Calculated properties

At the GGA-PBEsol level, MgCd4S2Se3 [#160] shows a cell volume (hexagonal axes) of 788.7 Å³ and a number of formula units Z of 3.
According to LDA, Te3MoO12 [Im-3m] has a cell volume (32 atoms) of 424.8 Å³.